Calculated properties

CmPt2Sn (P63/mmc) | DFT (r2SCAN) | Cm-6d N(E_F) in states per eV per Cm atom: 0.46 | Cm-5f N(E_F) in states per eV per Cm atom: 0.075 | orbital-resolved DOS at E_F for Pt 5d (eV⁻¹ per Pt atom): 0.20 | orbital-resolved DOS at E_F for Sn 5s (eV⁻¹ per Sn atom): 0.038 | orbital-resolved DOS at E_F for Sn 5p (eV⁻¹ per Sn atom): 0.54
Ti2MgScN (P4/mmm) | DFT (r2SCAN) | orbital-resolved DOS at E_F for Sc 3d (eV⁻¹ per Sc atom): 0.46 | orbital-resolved DOS at E_F for Ti 3d (eV⁻¹ per Ti atom): 0.75 | orbital-resolved DOS at E_F for N 2p (eV⁻¹ per N atom): 0.032
Ga4Ag3MgSr2 (P-4m2) | DFT (r2SCAN) | orbital-resolved DOS at E_F for Sr 4d (eV⁻¹ per Sr atom): 0.55 | orbital-resolved DOS at E_F for Ag 4d (eV⁻¹ per Ag atom): 0.076 | orbital-resolved DOS at E_F for Ga 4s (eV⁻¹ per Ga atom): 0.050 | orbital-resolved DOS at E_F for Ga 4p (eV⁻¹ per Ga atom): 0.76
Er5Ge3C (P63/mcm) | DFT (r2SCAN) | orbital-resolved DOS at E_F for Er 5d (eV⁻¹ per Er atom): 0.66 | orbital-resolved DOS at E_F for Ge 4s (eV⁻¹ per Ge atom): 0.008 | orbital-resolved DOS at E_F for Ge 4p (eV⁻¹ per Ge atom): 0.64 | orbital-resolved DOS at E_F for C 2p (eV⁻¹ per C atom): 0.74
La2CeNiPt2Sn3 (Amm2) | DFT (r2SCAN) | orbital-resolved DOS at E_F for Sn 5s (eV⁻¹ per Sn atom): 0.057 | orbital-resolved DOS at E_F for Sn 5p (eV⁻¹ per Sn atom): 0.21
WCr3B2 (Fmm2) | DFT (r2SCAN) | orbital-resolved DOS at E_F for W 5d (eV⁻¹ per W atom): 0.49 | orbital-resolved DOS at E_F for Cr 3d (eV⁻¹ per Cr atom): 1.17 | orbital-resolved DOS at E_F for B 2p (eV⁻¹ per B atom): 0.081
Ir2RhSc3 (P4/mmm) | DFT (r2SCAN) | orbital-resolved DOS at E_F for Sc 3d (eV⁻¹ per Sc atom): 0.12 | orbital-resolved DOS at E_F for Rh 4d (eV⁻¹ per Rh atom): 0.21 | orbital-resolved DOS at E_F for Ir 5d (eV⁻¹ per Ir atom): 0.23
Ni3Mn2Si (P63/mmc) | DFT (r2SCAN) | orbital-resolved DOS at E_F for Mn 3d (eV⁻¹ per Mn atom): 0.34 | orbital-resolved DOS at E_F for Ni 3d (eV⁻¹ per Ni atom): 0.52 | orbital-resolved DOS at E_F for Si 3p (eV⁻¹ per Si atom): 0.41
diyttrium carbide (P-3m1) | r2SCAN+rVV10 | orbital-resolved DOS at E_F for Y 4d (eV⁻¹ per Y atom): 0.68 | orbital-resolved DOS at E_F for C 2p (eV⁻¹ per C atom): 0.11
Rh4FeCr3 (I4/mmm) | DFT (r2SCAN) | orbital-resolved DOS at E_F for Cr 3d (eV⁻¹ per Cr atom): 0.88 | orbital-resolved DOS at E_F for Fe 3d (eV⁻¹ per Fe atom): 0.63 | orbital-resolved DOS at E_F for Rh 4d (eV⁻¹ per Rh atom): 0.72
Zn3Cu4Ni (C2/m) | DFT (r2SCAN) | orbital-resolved DOS at E_F for Ni 3d (eV⁻¹ per Ni atom): 0.65 | orbital-resolved DOS at E_F for Cu 3d (eV⁻¹ per Cu atom): 0.084 | orbital-resolved DOS at E_F for Zn 3d (eV⁻¹ per Zn atom): 0.008
Ni3W4Y2C3 (C2/c) | DFT (r2SCAN) | orbital-resolved DOS at E_F for Y 4d (eV⁻¹ per Y atom): 0.39 | orbital-resolved DOS at E_F for W 5d (eV⁻¹ per W atom): 0.72 | orbital-resolved DOS at E_F for Ni 3d (eV⁻¹ per Ni atom): 0.69 | orbital-resolved DOS at E_F for C 2p (eV⁻¹ per C atom): 0.12
Nb5Mo4Pt (P4/mmm) | DFT (r2SCAN) | orbital-resolved DOS at E_F for Nb 4d (eV⁻¹ per Nb atom): 0.73 | orbital-resolved DOS at E_F for Mo 4d (eV⁻¹ per Mo atom): 0.57 | orbital-resolved DOS at E_F for Pt 5d (eV⁻¹ per Pt atom): 0.59
Al4In3ZnBa2 (P-4m2) | DFT (r2SCAN) | orbital-resolved DOS at E_F for Ba 5d (eV⁻¹ per Ba atom): 0.26 | orbital-resolved DOS at E_F for Zn 3d (eV⁻¹ per Zn atom): 0.008 | orbital-resolved DOS at E_F for In 5s (eV⁻¹ per In atom): 0.027 | orbital-resolved DOS at E_F for In 5p (eV⁻¹ per In atom): 0.20 | orbital-resolved DOS at E_F for Al 3p (eV⁻¹ per Al atom): 0.25
InCo4La7Ge12 (P4/m) | DFT (r2SCAN) | orbital-resolved DOS at E_F for La 5d (eV⁻¹ per La atom): 0.37 | orbital-resolved DOS at E_F for La 4f (eV⁻¹ per La atom): 0.062 | orbital-resolved DOS at E_F for Co 3d (eV⁻¹ per Co atom): 0.91 | orbital-resolved DOS at E_F for In 5s (eV⁻¹ per In atom): 0.014 | orbital-resolved DOS at E_F for In 5p (eV⁻¹ per In atom): 0.17 | orbital-resolved DOS at E_F for Ge 4s (eV⁻¹ per Ge atom): 0.023
HfTi2TaN4 (P2/m) | DFT (r2SCAN) | orbital-resolved DOS at E_F for Hf 5d (eV⁻¹ per Hf atom): 0.30 | orbital-resolved DOS at E_F for Ti 3d (eV⁻¹ per Ti atom): 0.90 | orbital-resolved DOS at E_F for Ta 5d (eV⁻¹ per Ta atom): 0.60 | orbital-resolved DOS at E_F for N 2p (eV⁻¹ per N atom): 0.11
Ta3S4 (P63/m) | DFT (r2SCAN) | orbital-resolved DOS at E_F for Ta 5d (eV⁻¹ per Ta atom): 0.80 | orbital-resolved DOS at E_F for S 3p (eV⁻¹ per S atom): 0.14
LaPO (Cmcm) | DFT (r2SCAN) | orbital-resolved DOS at E_F for La 5d (eV⁻¹ per La atom): 0.058 | orbital-resolved DOS at E_F for La 4f (eV⁻¹ per La atom): 0.031 | orbital-resolved DOS at E_F for P 3p (eV⁻¹ per P atom): 0.33 | orbital-resolved DOS at E_F for O 2p (eV⁻¹ per O atom): 0.022
CuPu2Si2 (C2/m) | DFT (r2SCAN) | orbital-resolved DOS at E_F for Pu 6d (eV⁻¹ per Pu atom): 0.26 | orbital-resolved DOS at E_F for Pu 5f (eV⁻¹ per Pu atom): 1.22 | orbital-resolved DOS at E_F for Cu 3d (eV⁻¹ per Cu atom): 0.063 | orbital-resolved DOS at E_F for Si 3p (eV⁻¹ per Si atom): 0.15
AgPt3Ca2Ge4 (P-4m2) | DFT (r2SCAN) | orbital-resolved DOS at E_F for Ca 3d (eV⁻¹ per Ca atom): 0.33 | orbital-resolved DOS at E_F for Pt 5d (eV⁻¹ per Pt atom): 0.28 | orbital-resolved DOS at E_F for Ag 4d (eV⁻¹ per Ag atom): 0.10 | orbital-resolved DOS at E_F for Ge 4s (eV⁻¹ per Ge atom): 0.043 | orbital-resolved DOS at E_F for Ge 4p (eV⁻¹ per Ge atom): 0.44
Au5Sr2Si3 (Ibam) | DFT (r2SCAN) | orbital-resolved DOS at E_F for Sr 4d (eV⁻¹ per Sr atom): 0.39 | orbital-resolved DOS at E_F for Au 5d (eV⁻¹ per Au atom): 0.10 | orbital-resolved DOS at E_F for Si 3p (eV⁻¹ per Si atom): 0.46
Pt3TiCa2Ge4 (P-4m2) | DFT (r2SCAN) | orbital-resolved DOS at E_F for Ca 3d (eV⁻¹ per Ca atom): 0.20 | orbital-resolved DOS at E_F for Ti 3d (eV⁻¹ per Ti atom): 1.05 | orbital-resolved DOS at E_F for Pt 5d (eV⁻¹ per Pt atom): 0.29 | orbital-resolved DOS at E_F for Ge 4s (eV⁻¹ per Ge atom): 0.055 | orbital-resolved DOS at E_F for Ge 4p (eV⁻¹ per Ge atom): 0.31
Ir4RhTi5 (P4/mmm) | DFT (r2SCAN) | orbital-resolved DOS at E_F for Ti 3d (eV⁻¹ per Ti atom): 1.27 | orbital-resolved DOS at E_F for Rh 4d (eV⁻¹ per Rh atom): 0.43 | orbital-resolved DOS at E_F for Ir 5d (eV⁻¹ per Ir atom): 0.37
SnPd9Y2 (P4/mmm) | DFT (r2SCAN) | orbital-resolved DOS at E_F for Y 4d (eV⁻¹ per Y atom): 0.36 | orbital-resolved DOS at E_F for Pd 4d (eV⁻¹ per Pd atom): 0.16 | orbital-resolved DOS at E_F for Sn 5s (eV⁻¹ per Sn atom): 0.085 | orbital-resolved DOS at E_F for Sn 5p (eV⁻¹ per Sn atom): 0.41